| formula | space group | method | remark | result | expt. |
|---|---|---|---|---|---|
| AlCdO₂ | R3̄m, No. 166 | r2SCAN+U | - | V/N 12 Å3/atom | - |
| Pt₂Te₄Cl | R3̄m, No. 166 | r2SCAN+rVV10 | - | L* 80; a* value -1; b* (CIELAB color) -3; CIE 1976 a,b chroma 3 | - |
| SrMgPt | Pnma | r2SCAN | - | volume-normalized absorption cross section of a small nanosphere in water (400–700 nm) 26 μm²/μm³; volume-normalized absorption cross section of a small nanosphere in water (700–1350 nm) 5.6 μm²/μm³ | - |
| fluorite-type SrCl2 | Fm-3m | rev-vdW-DF2 | - | E_form -2.7 eV/atom | formation enthalpy = -828.9 kJ/mol (cubic, 298 K) |
| Ca2Pd4Ge3As | P-4m2 | r2SCAN | - | shear modulus 17.3 GPa; Young modulus 48.9 GPa; Poisson coefficient 0.42; ρ_calc 6.98 g cm⁻³; bulk modulus 95.9 GPa; universal elastic anisotropy index 0.36 | - |
| Ag₂K₃CsSb₂ | Pm, No. 6 | r2SCAN+rVV10 shifted to the HSE06 gap | - | calculated offset of the absorption onset above the band gap 0.44 eV; lowest photon energy with direct absorption coefficient α_dir ≥ 10 μm⁻¹ 2.26 eV; coefficient of direct absorption for 589 nm light 2.9 per μm; ideal solar cell efficiency for a 0.5 μm thick absorber with direct absorption only 19.1 % | - |
| VMg₃O₄ | Cmmm, No. 65 | r2SCAN+U | - | 3d-projected electron count per V site in the occupied bands 3.6; occupied V 3d band center relative to the valence band maximum -1.23 eV; 2p-projected electron count per O site in the occupied bands 5.4; occupied O 2p band center relative to the valence band maximum -5.08 eV | - |
| BaLa2O4 | Pnma | r2SCAN | - | E above hull 0.0 meV atom⁻¹; cohesive energy 6.47 eV/atom; ρ_calc 6.34 g cm⁻³ | - |
| Ac₂SiI₂ | R3̄m, No. 166 | r2SCAN+rVV10 | - | vertical distance between the top and bottom atoms of a layer 7.71 angstrom; lattice strain on going from bulk to free-standing monolayer 0.0 %; repeat distance per layer in the bulk 11.01 angstrom; shortest distance between atoms in adjacent layers 4.26 angstrom | - |
| Mn₃Rb₂Br₈ | R3̄m, No. 166 | r2SCAN+U+rVV10 | the magnetic order is undecided | maximum local magnetic moment 4.57 Bohr magnetons; saturation magnetisation μ_0M_s 0.41 T; energy of the lowest non-ferromagnetic order relative to the ferromagnetic state 0.0 meV per magnetic atom | - |
| In₂NiAu₃ | P3m1, No. 156 | v2-sregTM | - | calculated VBM–CBM gap 0.0 eV | - |
| Ga₃ZnCu₄Ca₂ | P4̄m2, No. 115 | r2SCAN | - | g(E_F) 0.45 per eV per atom | - |